1. tetragonal Co9Si4B2 (space group I-42m, #121), F at an interstitial site (F_i): r2SCAN (remark: with the framework broken) F binding energy (one added atom) 0.69 eV